Calculations on Cs2Ag2ZrTe4 (C222, No. 21) with r2SCAN (remark: signs depend on the cell's orientation) yield a SHG tensor component d14 of 8.33 pm/V. Calculations on O vacancy in Lu6WO12 (R-3) (site 18f at 0.03 0.22 0.4, in the growth that favours it most) with r²SCAN with HSE06 band edges (remark: further charges may be stable) yield an E_form at the VBM (q = +2) of -4.29 eV and an E_form at the VBM (q = +1) of -1.06 eV. With HSE06, we obtain for SrSbF5 (Pbcm, No. 57) a high-frequency dielectric constant of 2.43, an index of refraction of 1.56, a refractive index anisotropy (Δn) of 0.039, a normal-incidence reflectivity from ε∞ of 0.048 and a clamped-ion polarisability of 8.35 Å³ per formula unit. With r²SCAN+rVV10, we obtain for C8H17N3O4S2 (P21, No. 4) a n(N 2p) per atom summed over filled states of 3.4, an occupied N 2p band centre relative to the VBM of -4.22 eV, a n(S 3p) per atom summed over filled states of 1.5 and an occupied S 3p band centre relative to the VBM of -6.06 eV. With HSE06, we obtain for C18H12N2NiO4 (C2/m, No. 12) a computed lowest direct bandgap of 3.35 eV. Calculations on Ti8NiRh3 (P4/mmm, No. 123) with r2SCAN yield an average Bader volume of Ni of 18.0 Å³ and an average Bader volume of Rh of 21.0 Å³. With r2SCAN, we obtain for Pd4Bi (Imma, No. 74) an unscreened Drude plasma energy of 2.72 eV, a lowest of the three principal unscreened plasma energies of 2.50 eV, a plasmonic FOM (−Re ε/Im ε) at 633 nm of 0.28, a solar absorptance of an opaque sample of 37 %, a visible transmittance T_vis at a film thickness of 10 nm of 21 % and a hyperbolic bandwidth of 0.00 eV. With r²SCAN+U shifted to the HSE06 gap, we obtain for UO(AsO4) (C2/c) a n∞ of 1.85, a high-frequency dielectric constant of 3.40, a real refractive index (589 nm) of 1.88, a Δn (long-wavelength limit) of 0.129, a birefringence (λ = 589 nm) of 0.141 and a νd of 33.